Computed values

## Pb3Zn4Te7 (space group Cm)
DFT-LDA results
hole effective mass (harmonic mean over directions): 0.625 mₑ

## F-43m ZnS(100) on P-43m Cu3NbS4(100), fit 2
r²SCAN+rVV10 with HSE06 band edges results
band offset VBM(ZnS) − VBM(Cu3NbS4): 0.372 eV
band offset CBM(ZnS) − CBM(Cu3NbS4): 1.20 eV

## Au4AlGa3O8 (space group P1)
r2SCAN meta-GGA results
formation energy from the elements: -1.26 eV/atom

## strontium germanate (space group P-1), point defect Er_Sr, Wyckoff position 2i (0.42, 0.85, 0.34), at the chemical potential limit that most favours the defect
r²SCAN with HSE06 band edges results
formation energy in the +1 charge state with the Fermi level at the valence band maximum: -2.94 eV
formation energy in the -1 charge state with the Fermi level at the valence band maximum: 5.80 eV

## Nb(111)/BaMg2Bi2(0001) interface
r²SCAN+rVV10 with HSE06 band edges results
remark: this method failed a lab check: a barrier's change between two metals on one substrate
n-SBH: 0.0914 eV

## La3AgSiSe7 (space group P63)
r2SCAN meta-GGA results
u_rms,∥c(Ag, 298 K): 0.158 Å
rms thermal displacement of Ag atoms normal to the c axis at 298 K: 0.105 Å
u_rms,∥c(La, 298 K): 0.093 Å
rms thermal displacement of La atoms normal to the c axis at 298 K: 0.094 Å
u_rms,∥c(Si, 298 K): 0.082 Å
rms thermal displacement of Si atoms normal to the c axis at 298 K: 0.094 Å

## Pd2AuGaO5 (space group C2/m)
r2SCAN meta-GGA results
formation energy from the elements: -0.86 eV/atom

## SrYCuSeS2 (space group Cmcm)
HSE06 hybrid DFT results
high-frequency dielectric constant: 5.67
n: 2.38
optical anisotropy Δn: 0.169
below-bandgap Fresnel reflectance: 0.167
electronic polarizability αe: 20.2 Å³ per formula unit

## Ra3MnSn2O9 (space group P-3m1)
r²SCAN+U shifted to the HSE06 gap results
calculated absorption onset relative to the band gap: 0.40 eV
E_onset (direct absorption, α = 10/μm): 2.50 eV
direct absorption coefficient at 589 nm: 0.42 per μm
ideal solar cell efficiency for a 0.5 μm thick absorber with direct absorption only: 16.0 %

## Zr4CuP (space group P4/mcc), dilute limit of Fe doping
r2SCAN meta-GGA results
remark: it replaces P
dissolution energy at saturation: -0.40 eV
volume difference relative to the pure host: 3.1 Å³ per solute atom
magnetic moment m of the solute: 1.9 μB

## BiPoI (space group P3m1)
r²SCAN+rVV10 results
calculated minimum vertical gap between the valence and conduction bands: 0.97 eV
bandgap calculated with spin–orbit coupling (SOC): 0.00 eV

## CeIrIn5 (space group P4/mmm), Mössbauer hyperfine parameters of 193Ir
r2SCAN meta-GGA results
δIS (Ir, rel. to Ir metal): -0.76 mm/s

## Ba2GaSbO (space group P21/m), 300 K
r²SCAN+rVV10 results
lattice contribution to the thermal conductivity: 2.5 W/mK
κL (isotopically pure): 2.5 W/mK
lattice contribution to the thermal conductivity with 100 nm grains: 1.7 W/mK
lattice contribution to the thermal diffusivity: 1.9 mm²/s
ρc_v: 1.31 MJ/(m³ K)
specific-heat-weighted anharmonic phonon linewidth in percent of frequency: 1.5

## Ba3NpP2N6 (space group P-3m1)
r2SCAN meta-GGA results
energy above the hull (EAH): 86 meV per atom
cohesive energy (E_coh): 4.97 eV/atom
mass density: 6.29 g/cm3
spin-orbit-corrected formation energy per atom: -1.152 eV/atom

## Hf5Cu3 (space group P4/mmm)
r2SCAN meta-GGA results
nearest-neighbour Hf–Cu distance: 2.77 Å

## CsLuMnSe3 (space group Cmcm)
r²SCAN+rVV10 results
electron band mass: 2.30 mₑ

## CaMg2Au4In (space group R-3m)
r2SCAN meta-GGA results
unscreened free-carrier plasma energy ħω_p: 6.26 eV
lowest plasmon energy ħω_pl: 11.28 eV
−Re(ε)/Im(ε) at a wavelength of 633 nm: 0.69
αs (opaque sample): 24 %
luminous transmittance T_lum for a 10 nm thin film: 22 %
width of the hyperbolic frequency range: 0.00 eV

## WNi6Pt2 (space group P-1)
r2SCAN meta-GGA results
bandgap calculated with spin–orbit coupling (SOC): 0.00 eV

## VCo (space group Pm-3m)
AM05 results
DOS within ~0.2 eV of EF: 1.208 states/eV per atom
mean carrier speed at the Fermi energy: 2.493 10⁵ m/s
spin polarization near EF: 56.71 %
largest local spin magnetic moment μ_spin: 1.194 μB

## Zn6STe5 (space group P3m1), biaxially strained by -1.5% in the (10-10) plane
GGA-PBEsol results
calculated direct band gap: 0.460 eV

## LaNi4Cu (space group P-6m2)
r2SCAN meta-GGA results
ε1 at 633 nm: -7.9
ε″(633 nm): 24

## RhOsO4 (space group Cmmm)
r2SCAN meta-GGA results
nearest-neighbour Os–O distance: 1.88 Å
nearest-neighbour Rh–O distance: 2.00 Å

## Sc5Pt (space group C2/m)
r2SCAN meta-GGA results
electronic density of states at the Fermi level N(EF): 0.80 per eV per atom

## Ag3VS4 (space group Pmn21)
r2SCAN meta-GGA results
electron band mass: 2.30 mₑ

## ZrRuPtIn (space group F-43m)
r2SCAN meta-GGA results
unsigned on-site spin magnetic moment (Ru, w/ SOC): 0.83 μB

## Ni16OS15 (space group P-6m2)
r2SCAN meta-GGA results
mass density: 5.43 g/cm3
decomposition energy ΔEd (compound minus competing phases): 36 meV per atom
cohesive energy (E_coh): 4.29 eV/atom

## SrMg14NiO16 (space group Pmmm)
r²SCAN+U results
net spin moment: 0.00 μ_B/atom

## (11-20)-oriented LaAlH6 surface (space group R-3m), terminated by 2 H over LaAlH2, from the bulk band edges
HSE06 hybrid DFT results
conduction band minimum below the vacuum level: 3.00 eV

## AlP(110)/BaSiN2(010) interface
r²SCAN+rVV10 results
interfacial work of separation: 0.47 J/m^2
shortest distance across the interface: 3.53 Å
interfacial dipole shift: 2.62 eV

## Mg4ZnO5 (space group I4/mmm), biaxially strained by -1.2% in the (001) plane
r2SCAN meta-GGA results
strain energy: 3.135 meV per atom
mean in-plane stress σ∥ (positive = tensile): -4.360 GPa

## BiCrSe2 (space group R-3m)
r²SCAN+rVV10 results
average atomic basin volume of bismuth from Bader analysis: 33.4 Å^3
average atomic basin volume of chromium from Bader analysis: 10.3 Å^3
average atomic basin volume of selenium from Bader analysis: 26.9 Å^3

## CaH4P2O8 (space group P-1), electrons
HSE06+SOC results
maximum S²σ/τ at 300 K: 3.0 ×10¹⁰ W/(m K² s)
maximum S²σ/τ at 600 K: 8.2 ×10¹⁰ W/(m K² s)
maximum S²σ/τ at 900 K: 15 ×10¹⁰ W/(m K² s)